DFT results

AlH4KO14P4 (P-1), (010) surface, top layer half a layer of KH2, then O | r2SCAN+rVV10 | tensile surface stress averaged over directions: 0.1 N/m
CaLa2SnN (P4/mmm) | r2SCAN+rVV10 | elastic constant (C11): 151 GPa | elastic constant (C12): 36.7 GPa | elastic constant (C13): 40.5 GPa | elastic constant (C33): 120 GPa | elastic constant (C44): 53.1 GPa | elastic constant (C66): 36.9 GPa
F6Fe2Sr (C2/m) | r2SCAN+U | formation energy: -3.06 eV/atom
Au3In3Ni2Pd4 (P3m1) | rSCAN | density of states within about 0.4 eV of the Fermi level: 0.527 states/eV per atom
O5Pb3Ti (P4/nmm) | r2SCAN+rVV10 | magnetic moment: 0.00 μB/atom
Ba2GeO2S2 (P21/m) | r²SCAN | elastic constant (C11): 75.1 GPa | elastic constant (C12): 31.3 GPa | elastic constant (C13): 26.7 GPa | elastic constant (C22): 93.7 GPa | elastic constant (C23): 22.8 GPa | elastic constant (C33): 72.1 GPa
Ni2RuW (P4/mmm) | r²SCAN | states at the Fermi level per eV per atom of its element (W 5d): 1.06 | states at the Fermi level per eV per atom of its element (Ni 3d): 0.52 | states at the Fermi level per eV per atom of its element (Ru 4d): 0.25
TiTaWAl (P4mm), (110) surface, 4.6 Å film | r2SCAN+SOC | density of states within about 0.2 eV of the Fermi level: 1.065 states/eV per atom
Fe4P2Ti (P42/mnm) | r²SCAN | field gradient Vzz (Ti): 0.50 ×10²¹ V/m² | field gradient's asymmetry (Ti): 0.38 | quadrupole coupling size (Ti): 3.00 MHz | highest NQR line (Ti): 0.633 MHz | field gradient Vzz (Fe): -3.25 ×10²¹ V/m² | field gradient's asymmetry (Fe): 0.45
Ru2VZn (P4/mmm), under uniaxial strain of -1% in the [110] direction | r²SCAN | density of states within about 0.2 eV of the Fermi level: 0.636 states/eV per atom | mean Fermi velocity: 3.742 10⁵ m/s | energy relative to the unstrained cell: 1.226 meV/atom | uniaxial stress, positive in tension: -2.975 GPa
As15MoTc7Te (Pm) | optB88-vdW | volume: 18.3 Å³/atom
Cu2HgSe4Si (I-42m), (001) biaxial strain, ε∥ = -4.5%, ε⊥ = 0 | PET-OMAD-S (machine-learned potential) | lowest optical phonon at the zone centre (negative if imaginary): 11.79 cm⁻¹
HfN3TaZr (C2/c) | r2SCAN+rVV10 | density of states within about 0.4 eV of the Fermi level: 0.340 states/eV per atom
Ag2CaSc (P4/mmm) | r²SCAN | volume: 22.3 Å³/atom
Ga7N8Sc (Cm), (001) surface, top layer ScGaN2, then Ga2N2, from the bulk band edges | HSE06 | surface ionization energy: 4.81 eV
F-43m InSb(110) with a C2/c Cu6Sn5(001) overlayer | r2SCAN+rVV10 (remark: this method failed a lab check: work of separation) | work of separation: 1.01 J/m²